Calculated properties

r²SCAN predicts that the In0.5Al0.5P/In0.5Ga0.5P(001) interface has a valence band offset (In0.5Al0.5P less In0.5Ga0.5P) of -0.23 eV and a conduction band offset (In0.5Al0.5P less In0.5Ga0.5P) of 0.32 eV.